crystal & functional & remark & result \\
\hline
HfPdSn(110)/SrNb₂O₆(010) interface & r2SCAN+rVV10 with HSE06 band edges & - & valence offset (film less substrate) 3.91 eV; conduction offset (film less substrate) -0.0200 eV \\
MnTiO₃(0001)/ZnTiO₃(0001) interface & r2SCAN+rVV10 with HSE06 band edges & - & valence offset (film less substrate) 1.65 eV; conduction offset (film less substrate) 0.242 eV \\
Pbcm CaNb2O4(100) on Pm-3m BaZrO3(100) & r2SCAN+rVV10 with HSE06 band edges & - & valence offset (film less substrate) 3.48 eV; conduction offset (film less substrate) 0.890 eV \\
P63mc ZnO(11-20) on I-42d MgGeP2(100) & r2SCAN+rVV10 with HSE06 band edges & - & valence offset (film less substrate) -1.72 eV; conduction offset (film less substrate) -1.29 eV \\
ZnP₂(001)/SiO₂(001) [P4₁2₁2] interface & r2SCAN+rVV10 with HSE06 band edges & - & valence offset (film less substrate) 3.23 eV; conduction offset (film less substrate) -2.20 eV \\
F-43m ZnSe(110) on I-42d ZnSnAs2(110) & r2SCAN+rVV10 & not checked against measurements & valence offset (film less substrate) -0.85 eV; conduction offset (film less substrate) 0.65 eV \\
cubic CdSe(111)A/Sb₂Te₂Se(0001) interface & r2SCAN+rVV10 with HSE06 band edges & - & valence offset (film less substrate) -0.261 eV; conduction offset (film less substrate) 0.922 eV \\
PbS(100)/cubic ZnS(110) interface & r2SCAN+rVV10 with HSE06 band edges & - & valence offset (film less substrate) 1.69 eV \\
PbTe(100)/NaF(100) interface, coincidence cell 2 & r2SCAN+rVV10 with HSE06 band edges & - & valence offset (film less substrate) 4.23 eV; conduction offset (film less substrate) -4.23 eV \\
AgCu₂PS₄(110)/ScVO₄(110) interface & r2SCAN+rVV10 with HSE06 band edges & - & valence offset (film less substrate) 3.17 eV; conduction offset (film less substrate) 1.52 eV \\
NaI(110)/MgSe₂(100) interface, coincidence cell 2 & r2SCAN+rVV10 with HSE06 band edges & - & valence offset (film less substrate) -0.749 eV; conduction offset (film less substrate) 1.05 eV \\
GaP(100)/ZnGeAs₂(100) interface, coincidence cell 3 & r2SCAN+rVV10 with HSE06 band edges & not checked against measurements & valence offset (film less substrate) -0.61 eV; conduction offset (film less substrate) 0.58 eV \\
InP(100)/cubic CdSe(100) interface, coincidence cell 4 & r2SCAN+rVV10 with HSE06 band edges & - & valence offset (film less substrate) 0.06 eV \\
Pna21 MgSiN2(010) on Pnma Sr2Sn(100) & r2SCAN+rVV10 with HSE06 band edges & - & valence offset (film less substrate) -3.77 eV; conduction offset (film less substrate) 1.29 eV \\
BiCuS₂(001)/orthorhombic BaTiO₃(100) interface & r2SCAN+rVV10 with HSE06 band edges & - & valence offset (film less substrate) 1.46 eV; conduction offset (film less substrate) -0.850 eV \\
I41/amd TaBO4(110) on C2/c ZnSiO3(100) & r2SCAN+rVV10 with HSE06 band edges & - & valence offset (film less substrate) -0.91 eV; conduction offset (film less substrate) -1.17 eV \\